Simulation summary

| compound | symmetry | theory | result |
|---|---|---|---|
| AgCd | Pm-3m | r²SCAN | unit-cell volume (2 atoms) 37.58 Å³ |
| Mo4ZnGeC2 | P-6m2 | DFT-LDA | unit-cell volume (Z = 1) 101.3 Å³ |
| SrPbS2 | I41/amd | r2SCAN+rVV10 | unit-cell volume (16 atoms) 428.0 Å³ |
| Ru4YP12 | Im-3, No. 204 | r²SCAN | unit-cell volume 521.9 Å³; number of atoms in the cell 34 |
| Mg5STe4 | I-4, No. 82 | PET-MAD-S 1.6 (machine-learned potential) | unit-cell volume 622.7 Å³; number of atoms in the cell 20 |
| C8H8ClN3O5Ru | P-1, No. 2 | r2SCAN+rVV10 | unit-cell volume (52 atoms) 565.8 Å³ |
| Zn2SrK2Se3S | P1, No. 1 | SevenNet-0 (machine-learned potential) | unit-cell volume 258.9 Å³; number of atoms in the cell 9; volume per atom 28.77 Å³ |
| Cu2NiBa | R3m, No. 160 | AM05 | unit-cell volume (hexagonal axes) 240.3 Å³; number of atoms in the cell 12; volume per atom 20.03 Å³ |
| SnPt2Sr2 | Immm, No. 71 | PET-OMat-S (machine-learned potential) | unit-cell volume (Z = 2) 257.7 Å³ |
| CuTl2LiSiTe4 | Ima2, No. 46 | r2SCAN+rVV10 | unit-cell volume 1061 Å³; number of atoms in the cell 36; volume per atom 29.46 Å³ |
| Sc2(HPO3)3 | P63/m | r²SCAN | unit-cell volume 468.5 Å³; number of atoms in the cell 34; volume per atom 13.78 Å³ |
| RbNpP2O8 | P-3, No. 147 | r²SCAN | unit-cell volume 197.8 Å³; number of formula units Z 1 |
| BaSbO3 | R-3, No. 148 | r²SCAN | unit-cell volume (hexagonal axes, 30 atoms) 457.8 Å³; volume per atom 15.26 Å³ |
| InN | P63/mmc | GFN1-xTB (tight binding) | unit-cell volume (4 atoms) 60.67 Å³ |
| Rh4Ti4Sb3As | P-43m, No. 215 | HSE | unit-cell volume 217.2 Å³; number of atoms in the cell 12 |
| Lu3O4Br | P4/mmm, No. 123 | AM05 | unit-cell volume (Z = 1) 129.4 Å³ |